Calculated properties

first-order quasi-harmonic phonons in HSE06 (with r²SCAN's k-mesh correction) gives La2NiOs3 (R-3m, no. 166) an orientationally averaged CLTE at room temperature calculated with HSE06 of 8.7 ×10⁻⁶ K⁻¹, a HSE06 mean CLTE, 300 K to 1000 K of 8.9 ×10⁻⁶ K⁻¹, an average Grüneisen parameter at room temperature (HSE06) of 1.91, a (∂P/∂T)_V at room temperature (HSE06) of 4.19 MPa/K, a HSE06-calculated bulk modulus in the Reuss approximation at room temperature of 156.2 GPa and a HSE06 isobaric heat capacity at room temperature of 148.8 J/(mol K).